formula; symmetry; method; Fröhlich coupling constant α for electrons; binding energy of the electron polaron [meV]; m*_pol (electron) [m_e]; hole–LO-phonon Fröhlich coupling αh; polaron binding energy Ep (holes) [meV]; h⁺ polaron eff. mass [m_e]
LiLa2HO3; Immm; r2SCAN meta-GGA; 2.15; 146; 1.1; 2.97; 207; 2.6